With r²SCAN, we obtain for SrZn2 (Imma) a superconducting critical temperature Tc at μ* = 0.10 of 1.3 K and a superconducting critical temperature Tc at μ* = 0.16 of 0.39 K.
With r²SCAN, we obtain for La2Mg4PdAu (Amm2) a total DOS at the Fermi energy calculated with SOC of 0.51 per eV per atom.
Calculations on Cs2ZnO2 (P21/c) with HSE yield a calculated VBM–CBM gap of 3.13 eV.
Calculations on BaP3NO11 (P21/c) with r2SCAN shifted to the HSE06 gap yield a refractive index (589 nm, 37° from c) of 1.49, a refractive index nb at 589 nm of 1.60 and a refractive index at 589 nm in a direction 13° from the a axis of 1.64.
Calculations on a-Ti14.1Si10.6Ta7.4O67.9 with r2SCAN+rVV10 (remark: a learned potential made the glass) yield a ρ of 4.222 g/cm3, an elastic modulus of 79.040 GPa, an average cation coordination number of 4.788, an average distance between bonded atoms of 1.824 Å and an energy of formation of -3.086 eV atom⁻¹.
With r2SCAN+U, we obtain for Tl2Ni(SO4)2·6H2O (P21/c) an energy above the convex hull of 0.0 meV atom⁻¹, a mass density of 3.82 g/cm3 and a spin-orbit-corrected formation energy per atom of -1.271 eV atom⁻¹.
Calculations on Ba4Ga6O12S (I-43m) with r²SCAN yield a 11 component of the elastic stiffness tensor in Voigt notation of 102 GPa, a 12 component of the elastic stiffness tensor in Voigt notation of 65.7 GPa and a 44 component of the elastic stiffness tensor in Voigt notation of 33.1 GPa.
Calculations on Na2SiO2(OH)2·5H2O (P21) with r2SCAN+rVV10 yield an electron effective mass along b of 0.49 mₑ, a me* at 10° from the (100) plane normal of 0.50 mₑ and an electron m* at 10° relative to the c axis of 0.53 mₑ.
With r2SCAN+rVV10, we obtain for C15H15O2RuS (P-1) an electron effective mass me* along the c direction of 7.7 mₑ.
With PBEsol+DMFT, we obtain for palladium(IV) fluoride (Fdd2) (+0.8% (001) biaxial strain) a largest long-lived d-shell local moment in the paramagnetic state of 0.000 μ_B and a largest unscreened (instantaneous) d-shell local moment of 1.038 μ_B.
With r2SCAN+rVV10, we obtain for Fr2CdS2 (Ibam) an energy above the convex hull of 0.0 meV atom⁻¹, a mass density of 5.79 g/cm3 and a spin-orbit-corrected formation energy per atom of -1.168 eV atom⁻¹.
Calculations on bismuth orthoarsenate (I41/a) with r²SCAN yield a square root of the per-axis mean-square displacement (MSD) of Bi at 0 K of 0.034 Å, a square root of the per-axis mean-square displacement (MSD) of As at 0 K of 0.034 Å and a square root of the per-axis mean-square displacement (MSD) of O at 0 K of 0.059 Å.
Calculations on ReAg8 (I4/mmm) with GGA-PBEsol (remark: without LO-TO splitting) yield a maximum zone-center phonon frequency (no LO-TO splitting) of 166 cm⁻¹.
With r2SCAN+rVV10 with HSE06 band edges, we obtain for P213 CoSi (111)/C2/m MnPS3 (001) (remark: this method failed a lab check: a barrier's change between two metals on one substrate) an n-SBH of 0.670 eV and a p-SBH of 2.32 eV.
Calculations on MgTiAu4 (Cmmm) with r²SCAN yield a 44 component of the elastic stiffness tensor in Voigt notation of 61.9 GPa, a 55 component of the elastic stiffness tensor in Voigt notation of 13.7 GPa and a 66 component of the elastic stiffness tensor in Voigt notation of 65.9 GPa.
With HSE, we obtain for a (110)-oriented surface of Ir3Si7 (Im-3m) (Si-terminated, with IrSi2 beneath, from the bulk band edges) a surface EA of 4.02 eV.
With GGA-PBEsol, we obtain for NaLuSb2O6 (R3) (remark: doubtful: two programs disagree under PBEsol) an elastic tensor component C33 of 48.46 GPa, a VRH Poisson's ratio of 0.243 and a longitudinal sound speed in the polycrystalline material of 4.251 km/s.
With r²SCAN, we obtain for NaAlS2 (C2) (at the lattice parameters of NaAlSe2) a lowest q = 0 optical phonon frequency ν_opt (minus sign if imaginary) of 70.10 cm⁻¹, an average ε∞ of 2.409 and a long-wavelength index of refraction (isotropic average) of 1.552.
Calculations on BaCa2ZnF8 (P-1) with r2SCAN + spin-orbit coupling yield a SOC-induced valence-band spin splitting of 0.00 meV, a valence-band spin-splitting coefficient α of 0.00 eV Å, a magnitude of the conduction-band spin splitting of 0.00 meV and a k-linear conduction-band spin-splitting coefficient of 0.00 eV Å.
With r²SCAN, we obtain for CaCuF4 (I4/mcm) (at 600 K) a median mean free path of heat-carrying phonons of 12 nm, a median group velocity of heat-carrying phonons of 2.9 km/s and a median phonon lifetime (heat-carrying modes) of 3.7 ps.
With r²SCAN, we obtain for Ni3Ag5 (Cmmm) a volume per atom of 14.7 Å³ per atom.
Calculations on conduction-band electrons in Sr4RhTaO8 (Cmmm) with r2SCAN + spin-orbit coupling yield a peak thermoelectric power factor per relaxation time at 300 K of 8.9 ×10¹⁰ W/(m K² s), a peak thermoelectric power factor per relaxation time at 600 K of 17 ×10¹⁰ W/(m K² s) and a peak thermoelectric power factor per relaxation time at 900 K of 28 ×10¹⁰ W/(m K² s).
Calculations on MgMnAu2 (P4/mmm) with r²SCAN yield a DOS at the Fermi level of 0.29 per eV per atom.
With r²SCAN, we obtain for the 119Sn Mössbauer spectrum of Ti6FeSn2 (P-62m) an isomeric shift of Sn referred to CaSnO3 or SnO2 of 1.73 mm/s, a tin quadrupole splitting Δ of -1.58 mm/s, an EFG tensor eigenvalue Vzz for Sn of 19.1 ×10²¹ V/m² and a η of the EFG at Sn of 0.01.
With r²SCAN, we obtain for C6H24N4O8 (P-1) a r²SCAN energy gap without spin-orbit interaction of 5.10 eV.
Calculations on NaCrPu2N4 (Cmcm) with r²SCAN yield a net magnetic moment μ of 1.38 μB per atom.
With r²SCAN, we obtain for Sm2InGe2 (P4/mbm) a superconducting Tc at mu* = 0.10 in the absence of 4f moments of 1.9 K and a superconducting Tc at mu* = 0.16 in the absence of 4f moments of 0.66 K.
With r²SCAN, we obtain for Y3Al (P63/mmc) an absorptive part of the interband relative permittivity at 0.5 eV of 52, an absorptive part of the interband relative permittivity at 0.75 eV of 26, an absorptive part of the interband relative permittivity at 1 eV of 26, an absorptive part of the interband relative permittivity at 1.25 eV of 29, an absorptive part of the interband relative permittivity at 1.5 eV of 25 and an absorptive part of the interband relative permittivity at 2 eV of 16.
Calculations on pyrite-type ruthenia with GGA-PBEsol yield an isotropic modulus of rigidity of 161 GPa, an isotropic Young's modulus of 412 GPa, a ν (polycrystalline) of 0.281, an elastic tensor component C11 of 504 GPa, an elastic tensor component C12 of 219 GPa and an elastic tensor component C13 of 219 GPa.
With r²SCAN, we obtain for ScAsTe (P4/nmm) an abs(CQ) for As of 197 MHz, a highest As NQR frequency of 98.4 MHz, an EFG tensor eigenvalue Vzz for Te of 8.02 ×10²¹ V/m² and a η of the EFG at Te of 0.00.
With r2SCAN+U, we obtain for Ba4Fe2PtO10 (Cmce) an energy separation between the spin-up and spin-down valence band maxima of 0.35 eV and an opposite-spin conduction band edge above the CBM of 0.99 eV.
Calculations on holes in the valence band of LaTiNbO6 (C2) with HSE06 + spin-orbit coupling yield a Seebeck coefficient (1e+18 cm⁻³ doping, 300 K) of 683 uV/K, a Seebeck coefficient (1e+19 cm⁻³ doping, 300 K) of 485 uV/K, a Seebeck coefficient (1e+20 cm⁻³ doping, 300 K) of 292 uV/K and a Seebeck coefficient (1e+21 cm⁻³ doping, 300 K) of 127 uV/K.